## filled skutterudite CeRu4P12
B3LYP results
volume of the unit cell (34 atoms): 541.6 Å³

## cubic perovskite TlMnCl3 (Pm-3m)
r²SCAN+U+rVV10 results
volume of the unit cell (5 atoms): 124.2 Å³
volume per atom: 24.84 Å³

## MgSn3Zn2O6 (Pm)
PBE+D3(BJ) results
volume of the unit cell: 187.9 Å³
number of atoms in the cell: 12
volume per atom: 15.65 Å³

## Ti-Pd-In compound TiPd9In2 (P4/mmm, tetragonal)
r2SCAN results
volume of the unit cell: 187.0 Å³
number of formula units Z: 1

## ordered Hf0.75Ti0.25C (Cmce, orthorhombic)
PBEsol results
volume of the unit cell (32 atoms): 398.1 Å³

## scandium thallium telluride (ScTlTe3) (Cmc21, orthorhombic)
rev-vdW-DF2 results
volume of the unit cell: 658.5 Å³
number of formula units Z: 4

## ordered Mg0.5Zn0.5O (Fd-3m, cubic)
r2SCAN results
volume of the unit cell (64 atoms): 607.4 Å³
volume per atom: 9.490 Å³

## InSbSTe2 (Pm)
PBEsol results
volume of the unit cell (10 atoms): 287.9 Å³
volume per atom: 28.79 Å³